Calculated properties

Within DFT-PBEsol, MgCd₃Zn₂S₆ (space group P3m1) is found to have a mh* (harmonic average over directions) of 0.479 mₑ, a Hill shear modulus of 20.20 GPa, a VRH-averaged elastic modulus E of 54.90 GPa, a C11 of 90.54 GPa and a C12 of 51.22 GPa.
InAl₅P₆ (space group C222) (under biaxial strain of -2.25% in the (001) plane, other dimensions fixed) was studied in DFT (r2SCAN), where its mh* (harmonic average over directions) equals 0.377 mₑ and its mean in-plane stress σ∥ (positive = tensile) equals -4.838 GPa.
Ag₃AsSe₃ (space group R3c) (biaxially strained by +1.5% in the (0001) plane) was studied in mBJ, where its mh* (harmonic average over directions) equals 0.468 mₑ.
Mg₂HgZnS₄ (space group I4̄2m) (applied [100]–[001] shear of +1.5%) was studied in GLLB-SC, where its mh* (harmonic average over directions) equals 0.567 mₑ.
Within DFT-PBEsol, B₂AsSb (space group R3m) is found to have a mh* (harmonic average over directions) of 0.235 mₑ, a Hill shear modulus of 101.1 GPa, a VRH-averaged elastic modulus E of 236.4 GPa, a C11 of 261.4 GPa and a C12 of 51.01 GPa.
ZnSiN2 (space group R-3m) (+1.6% uniaxial strain along [0001]) was studied in DFT-PBEsol, where its mh* (harmonic average over directions) equals 0.664 mₑ, its total energy per atom referenced to zero strain equals 3.065 meV atom⁻¹ and its uniaxial stress (tension positive) equals 7.335 GPa.
Ag₂Cr₂O₇ (space group C2/m) was studied in DFT (r2SCAN) (remark: doubtful), where its mh* (harmonic average over directions) equals 1.429 mₑ.
As₂SSe₂ (space group R3̄m) (+1.2% uniaxial deformation along [112̄0]) was studied in HSE06+D3 (remark: doubtful), where its mh* (harmonic average over directions) equals 0.370 mₑ.
Within DFT-PBEsol, Ca₂PbO₃ (space group P3̄m1) is found to have a mh* (harmonic average over directions) of 0.656 mₑ, a Hill shear modulus of 62.95 GPa, a VRH-averaged elastic modulus E of 158.3 GPa, a C11 of 186.6 GPa and a C12 of 61.78 GPa.
TiIrZnAl (space group F4̄3m) was studied in DFT-PBEsol, where its mh* (harmonic average over directions) equals 0.655 mₑ, its Hill shear modulus equals 49.47 GPa, its VRH-averaged elastic modulus E equals 136.2 GPa, its C11 equals 198.4 GPa and its C12 equals 177.2 GPa.
Ca₂TeF₂ (space group P3̄m1) (under biaxial strain of -1.5% in the (112̄0) plane, other dimensions fixed) was studied in DFT (LDA) (remark: doubtful), where its mh* (harmonic average over directions) equals 0.549 mₑ.
Within r2SCAN+rVV10, CdPb4Se3Te2 (space group Cm) is found to have a mh* (harmonic average over directions) of 0.186 mₑ.